Simulation summary

PBEsol gives Ba2FeAgO6 (Fm-3m) (remark: not the ground state) a total spin moment per formula unit of 3.31 μB. r2SCAN gives Ti3Rh2AgAu (Cmmm) (remark: the magnetic order is undecided) a total spin moment per formula unit of 1.63 μB. HSE06+D3 predicts that HfGeS3 (Pnma) has a total spin moment per formula unit of 0.00 μB. r2SCAN+rVV10 predicts that Cs3SbS4 (Pnma) has a total spin moment per formula unit of 0.00 μB. r2SCAN gives Hf3Os2Pt7 (P4/mmm) a total spin moment per formula unit of 0.00 μB. r2SCAN+U+rVV10 gives VMoO5 (P4/n) a total spin moment per formula unit of 0.00 μB. r2SCAN+rVV10 gives SiS2F12 (Pnnm) a total spin moment per formula unit of 0.00 μB. r2SCAN gives Ag2Zn3O4 (Pna21) a total spin moment per formula unit of 0.00 μB. optPBE-vdW predicts that Gd3GaC (Pm-3m) (remark: another spin order may be lower) has a total spin moment per formula unit of 21.20 μB. r2SCAN+rVV10 gives Co2Cu3Ni3 (Pm) (remark: another spin order may be lower) a total spin moment per formula unit of 5.57 μB. r2SCAN+rVV10 predicts that Cu2ZnGeSe2S2 (Pmn21) has a total spin moment per formula unit of 0.00 μB. r2SCAN predicts that Ti5Os (C2/m) has a total spin moment per formula unit of 0.00 μB. r2SCAN+rVV10 predicts that Sr6Ru3O14 (P3) has a total spin moment per formula unit of 0.00 μB. r2SCAN+rVV10 predicts that RbCN (Imm2) has a total spin moment per formula unit of 0.00 μB. PBE predicts that B2 TiCo (Pm-3m) has a total spin moment per formula unit of 0.84 μB. r2SCAN+rVV10 gives YPtTiTe5 (P21/m) a total spin moment per formula unit of 0.00 μB.